Calculated properties

Task: estimate the HSE06 + SOC result for Sn3Sr5 (space group #140).
Answer: Seebeck coefficient along a at zero doping and T = 300 K -23 uV/K, Seebeck coefficient along a at zero doping and T = 600 K -75 uV/K, Seebeck coefficient along a at zero doping and T = 900 K -98 uV/K and thermopower S (undoped, c direction, 300 K) 15 uV/K

Q: What does r²SCAN + SOC give for Mg5BaSi3 (space group #63) (remark: The undoped crystal's own electrons and holes change the coefficient by 10 μV/K or more up to 10¹⁹ per cm³ at 300 K, up to 10²⁰ at 600 K and up to 10²⁰ at 900 K, and the second set's often at heavier doping and lower temperature too. Those values, of which some even have their sign reversed, hang on the overlap, and on giving electrons and holes the same relaxation time. r2SCAN can close a real gap. HSE06 gives these bands a gap of 0.07 eV)?
A: The thermopower S (undoped, c direction, 300 K) is -55 uV/K, the thermopower S (undoped, c direction, 600 K) is -36 uV/K and the thermopower S (undoped, c direction, 900 K) is -16 uV/K.

Q: What does r²SCAN + SOC give for Ge2Sb2S5 (space group P-3m1) (remark: The undoped crystal's own electrons and holes change the coefficient by 10 μV/K or more up to 10²⁰ per cm³ at 300 K, up to 10²⁰ at 600 K and up to 10²¹ at 900 K, and the second set's often at heavier doping and lower temperature too. Those values, of which some even have their sign reversed, hang on the overlap, and on giving electrons and holes the same relaxation time. r2SCAN can close a real gap. HSE06 gives these bands a gap of 0.07 eV)?
A: The Seebeck coefficient along a at zero doping and T = 300 K is -12 uV/K, the Seebeck coefficient along a at zero doping and T = 600 K is -47 uV/K, the Seebeck coefficient along a at zero doping and T = 900 K is -59 uV/K, the thermopower S (undoped, c direction, 300 K) is -39 uV/K and the thermopower S (undoped, c direction, 600 K) is -39 uV/K.

Q: What does r²SCAN + SOC give for GaAuO2 (space group #166) (remark: The undoped crystal's own electrons and holes change the coefficient by 10 μV/K or more up to 10¹⁸ per cm³ at 300 K, up to 10²⁰ at 600 K and up to 10²⁰ at 900 K, and the second set's often at heavier doping and lower temperature too. Those values hang on the gap, and on giving electrons and holes the same relaxation time. r2SCAN usually makes a gap too narrow. HSE06 gives these bands a gap of 0.94 eV)?
A: The intrinsic thermopower at 300 K is 92 uV/K, the intrinsic thermopower at 600 K is 66 uV/K and the intrinsic thermopower at 900 K is 46 uV/K.